First-principles data

crystal & symmetry & system & theory & remark & result \\
\hline
CoPbLi$_4$O$_6$ & C2, monoclinic & - & HSE06 & - & maximum magnitude of the atomic-sphere moment μ(Co) 1.07 μB \\
Au$_2$PtMg$_6$ & P-62m, hexagonal & - & r²SCAN & - & CIE L* 90; a* coordinate in CIELAB color space 0.00; color parameter b* 2; chroma C* 2 \\
Sc3MnRh4 & R-3m & - & r²SCAN & - & worst-axis ρ$_{0λ}$ 20.4 ×10⁻¹⁶ Ω m²; transport spin polarization 9 % \\
Y$_2$S$_3$O$_{12}$ & Pbcn, orthorhombic & - & r2SCAN shifted to the HSE06 gap & - & long-wavelength refractive index 1.54; clamped-ion dielectric permittivity ε(∞) 2.38; real refractive index (589 nm) 1.56; optical anisotropy Δn in the long-wavelength limit 0.002; optical birefringence at 589 nm 0.002; Abbe number 67 \\
Ca2YCu2 & P4/mbm & - & r²SCAN & - & interband imaginary permittivity ε″ at 0.5 eV 73; interband imaginary permittivity ε″ at 0.75 eV 48; interband imaginary permittivity ε″ at 1 eV 34; interband imaginary permittivity ε″ at 1.25 eV 30; interband imaginary permittivity ε″ at 1.5 eV 20; interband imaginary permittivity ε″ at 2 eV 14 \\
PbBaF$_6$ & R-3, rhombohedral & (11-20) surface, 7.4 Å thick film & HSE06 & - & surface electron affinity χ 5.19 eV \\
Al$_2$Sm$_2$SrO$_7$ & I4/mmm, tetragonal & holes in the valence band & r2SCAN + spin-orbit coupling & - & largest ratio of power factor to scattering time at 300 K 12 ×10¹⁰ W/(m K² s); largest ratio of power factor to scattering time at 600 K 31 ×10¹⁰ W/(m K² s); largest ratio of power factor to scattering time at 900 K 45 ×10¹⁰ W/(m K² s) \\
Ga$_2$MgO$_2$ & I4$_1$/amd, tetragonal & - & r²SCAN & - & net spin moment 0.00 μ_B/atom \\
In$_2$ScCa & P4/mmm, tetragonal & - & r²SCAN & - & orbital-resolved DOS at E$_F$ for Sc 3d (eV⁻¹ per Sc atom) 0.44; orbital-resolved DOS at E$_F$ for Ca 3d (eV⁻¹ per Ca atom) 0.20; orbital-resolved DOS at E$_F$ for In 5s (eV⁻¹ per In atom) 0.031; orbital-resolved DOS at E$_F$ for In 5p (eV⁻¹ per In atom) 0.21 \\
CuLaI & P-3m1, trigonal & - & r2SCAN+rVV10 & - & magnitude of the Cu quadrupole coupling constant 20.4 MHz; maximum copper nuclear quadrupole resonance (NQR) frequency 10.2 MHz; EFG V$_{zz}$ (I) 3.50 ×10²¹ V/m²; I-site field-gradient asymmetry parameter 0.00; magnitude of the I quadrupole coupling constant 58.2 MHz; maximum iodine nuclear quadrupole resonance (NQR) frequency 17.5 MHz \\
MoSI & F-43m, cubic & - & r²SCAN & - & E$_{hull}$ 0.0 meV atom⁻¹; E$_{coh}$ per atom 4.01 eV atom⁻¹; density 5.90 g/cm^3; formation energy per atom including spin-orbit coupling -0.718 eV atom⁻¹ \\
chalcopyrite BeGeN$_2$ & - & under biaxial strain of +0.8% in the (100) plane & PBEsol & - & lowest ω$_{opt}$(Γ) (< 0 if imaginary) 253.3 1/cm; average lattice thermal conductivity at 300 K 76.45 W m⁻¹ K⁻¹; κ$_L$ (⊥ c, 300 K) 72.20 W m⁻¹ K⁻¹; κ$_L$,c(300 K) 84.95 W m⁻¹ K⁻¹; average lattice thermal conductivity of the isotopically pure crystal at 300 K 93.81 W m⁻¹ K⁻¹ \\
NaPuSn2Cl8 & P-1 & - & r2SCAN+rVV10 & - & E$_{hull}$ 58 meV atom⁻¹; E$_{coh}$ per atom 3.61 eV atom⁻¹; density 3.82 g/cm^3; formation energy per atom including spin-orbit coupling -1.731 eV atom⁻¹ \\
Cs2PdF6 & Fm-3m & on the lattice of Fr2PdF6 & PBEsol & - & G$_{VRH}$ 6.31 GPa; Young's modulus (Voigt–Reuss–Hill average) 16.20 GPa; elastic stiffness constant C$_{11}$ 21.48 GPa; elastic stiffness constant C$_{12}$ 7.96 GPa; elastic stiffness constant C$_{44}$ 6.03 GPa \\
amorphous Fe73Al18Ta9 & - & - & r²SCAN & a learned potential made the glass; some cells are partly ordered & harmonic heat capacity at 500 K 0.386 J/g·K; harmonic heat capacity at 600 K 0.390 J/g·K \\
hexagonal Ti$_2$AlC(0001)/cubic MgRh$_2$O$_4$(111) & - & - & r2SCAN+rVV10 & this method failed a lab check: work of separation & ideal work of separation 3.84 J m⁻² \\